At the r2SCAN+rVV10 level, P63/mmc InSe(0001) on I41/amd YVO4(100) shows a W_sep of 0.28 J m-2, a minimum atom–atom distance between film and substrate of 3.07 Å and a potential step due to the interface dipole of 0.07 eV.
According to r2SCAN+rVV10 with HSE06 band edges, cubic ZnSe2(110)/skutterudite CoSb3(110) has a ΔEv (film relative to the substrate) of -0.321 eV and a ΔEc (film relative to the substrate) of 0.538 eV.